- Pb3BaS4 (space group Cmmm, no. 65): r2SCAN theoretical band gap 1.20 eV